Computed values

1. trigonal Sr2Pd4InSn (P-3m1): r²SCAN magnitude of e²qQ/h at the In site 344 MHz, highest In NQR frequency 57.3 MHz, electric field gradient Vzz at Sn 18.1 ×10²¹ V/m², EFG asymmetry parameter η at the Sn site 0.00
2. HfNb3S6 (R-3): LDA calculated band-gap energy 0.46 eV
3. tetragonal SrPtAl6 (P4/mmm): HSE06 DOS near EF (about ±0.4 eV) 0.246 states/eV per atom
4. cubic Pt7Sb (Fm-3m): r²SCAN unscreened Drude plasma frequency ħω_p 3.76 eV, first (lowest) plasmon energy 23.87 eV, plasmonic FOM (−Re ε/Im ε) at 633 nm 0.14, solar absorptance of an opaque sample 32 %, light transmittance τv of a 10 nm layer 18 %, average interband ε₂ between 800 and 2500 nm 75
5. monoclinic NiRu3P4 (Pm): r²SCAN second-order elastic constant C11 397 GPa, second-order elastic constant C12 109 GPa, second-order elastic constant C13 125 GPa, second-order elastic constant C22 298 GPa, second-order elastic constant C23 165 GPa, second-order elastic constant C33 334 GPa
6. trigonal AcCuTeO6 (P312): r²SCAN E_above_hull 0.0 meV per atom, cohesive energy Ec 4.79 eV/atom, crystal density 6.82 g/cm3, SOC-corrected formation energy -1.814 eV/atom
7. monoclinic RbKAgF6 (Cm): r²SCAN electron band mass 5.10 m_0
8. trigonal CsAl(SO4)2 (P-3m1): r²SCAN valence-band hole effective mass within the ab plane 2.9 m_0, hole effective mass along c 15 m_0
9. Fe2RhAl2 (I4/mmm): r²SCAN (remark: the magnetic order is undecided) total magnetic moment per atom 0.93 μ_B/atom
10. rhombohedral Li7SbO6 (R3): r²SCAN vibrational free energy F_vib at T = 50 K 78 meV per atom, vibrational free energy F_vib at T = 100 K 77 meV per atom, vibrational free energy F_vib at T = 200 K 72 meV per atom, vibrational free energy F_vib at T = 298 K 61 meV per atom, vibrational free energy F_vib at T = 600 K -7 meV per atom, vibrational free energy F_vib at T = 1000 K -152 meV per atom
11. monoclinic CuAlTe2 (Pm): HSE06 + spin-orbit coupling ni(600 K) 1e+14 per cm³, ni(900 K) 1.5e+16 per cm³
12. trigonal SmLu2Bi3 (P-3m1): r²SCAN bulk modulus B 59 GPa
13. altaite (PbTe), interstitial H (H_i), at the chemical potential limit most favorable to the defect: r2SCAN+rVV10 with HSE06 band edges formation energy with the Fermi level at midgap 1.80 eV
14. monoclinic RbLiAgBr3 (P2_1/m): r2SCAN+rVV10 shifted to the HSE06 gap index of refraction at 589 nm along a principal axis tilted 42° from a 1.82, refractive index at 589 nm at 22° to the c axis 1.84, refractive index along the b axis at 589 nm 1.85
15. monoclinic CuZn2 (C2/m): r²SCAN bare plasma frequency ωpl 8.80 eV, rms electron group velocity at EF 12.7 ×10⁵ m/s, bulk resistivity × electron mean free path 8.37 ×10⁻¹⁶ Ω m², plasma frequency along the direction where it is lowest 8.35 eV, ωp,max 9.07 eV, ρλ along the most favorable axis 7.75 ×10⁻¹⁶ Ω m²
16. non-crystalline TiO (atomic ratio Ti:O = 33.3:66.7), substitutional Cu impurity at the Ti site (Cu_Ti): HSE06 (remark: this method failed its lab check; a learned potential made the glass) site-to-site spread (1σ) of the (-1/-2) transition level above the valence band maximum 0.07 eV, site-to-site spread (1σ) of the (-2/-3) transition level above the valence band maximum 0.15 eV